DFT results

BiCuPtSe$_{3}$ (P2$_{1}$2$_{1}$2$_{1}$) by DFT (r2SCAN) => E_above_hull 0.0 meV per atom, crystal binding energy relative to isolated atoms 3.62 eV atom⁻¹, crystallographic density D$_{x}$ 8.54 g/cm3, formation energy with SOC -0.341 eV atom⁻¹
In$_{3}$SbSe$_{2}$ (I4/mmm) by r2SCAN+rVV10 => E$_{surf}$ for the lowest-energy termination of the most easily formed face 0.42 J m-2, work function ϕ of the energetically favoured termination of the easiest-to-form crystal face 4.24 eV
Tl$_{3}$CoCl$_{6}$ (Cmc2$_{1}$) by r2SCAN+U+rVV10 => magnetization 0.16 T, spin polarisation P(E$_{F}$) -35 %
Mg8PtAu2 (C2/m) by DFT (r2SCAN) => L* 89, a* value -4, b* coordinate in CIELAB colour space 0.00, C* value in CIELAB color space 4
Mn$_{5}$Rh (P$\bar{6}$2m), (10$\bar{1}$0) surface plane, film 3.8 angstroms in thickness by DFT (PBEsol) (remark: doubtful: the cells may differ in a second way, such as a distortion that only some of them made, so their differences needn't come from the stated change) => surface energy γ 2.91 J m-2
CuMnTe$_{4}$ (P2/m) by r2SCAN+rVV10 => magnetic moment at the Mn site 3.91 μ_B
Ag$_{4}$AlSn (P4/mmm) by DFT (r2SCAN) => absorptive part of the interband relative permittivity at 3 eV 9.2, absorptive part of the interband relative permittivity at 5 eV 3.3
Tl$_{2}$SnBr$_{6}$ (Fm$\bar{3}$m) by SevenNet-l3i5 (machine-learned potential) (remark: without LO-TO splitting) => maximum zone-center phonon frequency (no LO-TO splitting) 204 cm⁻¹
BaPtAs$_{2}$ (Cmcm) by DFT (r2SCAN) => DOS at E$_{F}$ 0.32 per eV per atom
KCrSe$_{2}$ (R$\bar{3}$m) by DFT (r2SCAN) => single-axis rms displacement u$_{rms}$ (K, 298 K) 0.124 Å, single-axis rms displacement u$_{rms}$ (Cr, 298 K) 0.083 Å, single-axis rms displacement u$_{rms}$ (Se, 298 K) 0.088 Å
ThOSe (P4/nmm), F on O's site by r2SCAN with HSE06 band edges (remark: Its formation energy is below zero at every Fermi level, so either the crystal takes up this defect in bulk, or a competing phase that would limit it isn't listed) => trap level E$_{t}$ − E$_{v}$ (+/0) 1.60 eV, trap depth E$_{c}$ − E$_{t}$ (+/0) 0.01 eV
Co$_{6}$Fe$_{3}$Al$_{2}$In (Immm), -2.25% uniaxial strain parallel to [100] by hybrid DFT (HSE06) => average DOS within approximately ±0.4 eV of the Fermi level 0.305 states/eV per atom, spin polarisation of the electronic states near the Fermi level -21.02 %, highest spin moment of any atom 3.207 μ_B
Ba$_{4}$CaSn$_{3}$O$_{12}$ (Im$\bar{3}$m), neutral Ca on the Sn site, 40-site supercell by optB88-vdW => average DOS within approximately ±0.4 eV of the Fermi level 0.839 states/eV per atom
Sc$_{2}$MnTeO$_{8}$ (Cmmm), magnetic moments reversed on every other (110) plane by hybrid DFT (HSE06) => magnetic moment 0.00 Bohr magnetons per atom
wurtzite GaN (P6$_{3}$mc), Ga self-interstitial paired with Al on the Ga site by DFT (r2SCAN) (remark: Al_Ga–Ga_i(+3) has rearranged away from the named sites; the host may rearrange around Al_Ga–Ga_i(+1)) => trap level E$_{t}$ − E$_{v}$ (3+/+) 1.61 eV
Fe2NbBr8 (C2/m) by r2SCAN+U+rVV10 shifted to the HSE06 gap => b-axis refractive index at 589 nm 2.15, refractive index at 589 nm at 37° to the c axis 2.23, index of refraction at 37° to the a-axis for a wavelength of 589 nm 2.88
Ag$_{3}$VS$_{3}$Se (R3m) by hybrid DFT (HSE06) => calculated energy gap 1.70 eV
InGa$_{6}$As$_{5}$Sb$_{2}$ (Imm2), -1% biaxial strain parallel to (001) by DFT (r2SCAN) (remark: without LO-TO splitting) => maximum zone-center phonon frequency (no LO-TO splitting) 270 cm⁻¹
KHTeOF4 (P21) by DFT (r2SCAN) (remark: signs depend on the cell's orientation) => clamped-ion electro-optic coefficient r$_{32}$ 0.15 pm/V, clamped-ion electro-optic coefficient r$_{12}$ -0.01 pm/V, clamped-ion electro-optic coefficient r$_{43}$ 0.14 pm/V, clamped-ion electro-optic coefficient r$_{61}$ -0.02 pm/V, clamped-ion electro-optic coefficient r$_{22}$ -0.04 pm/V, clamped-ion electro-optic coefficient r$_{41}$ -0.13 pm/V
MgRh2IrB (P4/mmm) by DFT (r2SCAN) => unscreened Drude ħω_p 4.63 eV, position of the lowest plasmon resonance 16.18 eV, opaque-surface solar absorptance α$_{sol}$ 43 %, T$_{lum}$ (film thickness 10 nm) 16 %, energy width ΔE of the hyperbolic window 0.00 eV, average interband ε₂ between 800 and 2500 nm 22
K2AuPO4 (P21/m) by DFT (r2SCAN) => K phonon band center 124 cm⁻¹, Au phonon band center 97 cm⁻¹, P phonon band center 622 cm⁻¹, O phonon band center 484 cm⁻¹
K$_{2}$Mo$_{3}$O$_{10}$ (C2/c) by DFT (PBE) => ε$_{∞}$ 3.09
ordered InAs$_{0.75}$P$_{0.25}$ (Pmm2), As/In site exchange, charge: 0 by r2SCAN+rVV10 => energy required to interchange two atoms on nearby lattice sites 2.90 eV
IrGe on ZnO(10-10) by r2SCAN with HSE06 band edges (remark: this method failed its lab check) => Schottky barrier height for electrons -0.07 eV, Schottky barrier height for holes 2.57 eV